Simulation summary

According to r²SCAN+rVV10, SnZr2MgO6 [P21/c] has a formation energy from the elements of -3.1 eV per atom.

According to r²SCAN+U, Ca2MnTiO6 [P21/c] (at 600 K) has a median heat-carrier MFP of 12 nm, a median group velocity vg of the heat carriers of 4.3 km s⁻¹ and a median phonon lifetime (heat-carrying modes) of 3.0 ps.

According to HSE06, Ni3Ag2F8 [C2/m] has a theoretical electronic band gap of 4.1 eV.

According to HSE06, RhCuK2Cl6 [Fm-3m] has a theoretical electronic band gap of 1.5 eV.

At the r²SCAN+rVV10 shifted to the HSE06 gap level, CmBr2F [R3m] shows a threshold energy for direct absorption of 1 per micrometer of 4.93 eV, a theoretical blueshift of the absorption onset from the bandgap of 0.21 eV, a threshold energy for direct absorption of 10 per micrometer of 5.14 eV, an absorption coefficient at 589 nm from direct transitions of 0.00 per μm and a theoretical maximum power conversion efficiency of a 0.5 μm thick solar cell from direct absorption of 0.0 %.

According to MACE-MPA-0 (machine-learned potential), Sn2Cd2MgSe5 [R3m] (remark: without LO-TO splitting) has a highest phonon wavenumber at q = 0 (without LO–TO splitting) of 232 cm^-1.

According to rVV10, PtSn2S6 [C2/m] has a B0 of 41 GPa.

According to DD-RSH-CAM with spin-orbit coupling, Be2CdHgS4 [I-42m] has a theoretical DD-RSH-CAM minimum direct gap minus fundamental gap of 0.00 eV.

According to r²SCAN+U, Cd2FeP2O8 [P-1] has an electron effective mass of 0.47 m_e.

According to r²SCAN, Pu4PaS5 [P-1] has a net spin moment of 0.0 μB per atom.

At the r²SCAN level, HgCrSe2O8 [C2/m] shows a magnitude of the Hg spin magnetic moment with spin-orbit coupling of 0.35 μ_B and a magnitude of the Cr spin magnetic moment with spin-orbit coupling of 2.37 μ_B.

According to r²SCAN+rVV10 with HSE06 band edges, a HfN(100) contact on In4Sn3O12(01-1) (remark: this method failed a lab check: a barrier's change between two metals on one substrate) has a ΦBn of -0.57 eV and a ΦBp of 3.35 eV.